Computed values

Li2HfTiRh2Sn2 in P-4m2
functional: DFT (r2SCAN)
m_n* parallel to the (001) plane: 2.5 m₀
c-axis electron effective mass: 1.9 m₀

Pb3Mn5V2O16 in P-3m1
functional: r2SCAN+U
m_n* parallel to the (001) plane: 0.97 m₀
c-axis electron effective mass: 9.1 m₀

Rb2CuRhBr6 in P-3m1
functional: r2SCAN+rVV10
m_n* parallel to the (001) plane: 0.76 m₀
c-axis electron effective mass: 3.4 m₀

Rb3NaTi2Cl9 in Cm
functional: r2SCAN+U+rVV10
electron effective mass along an axis tilted 9 degrees from [101]: 36 m₀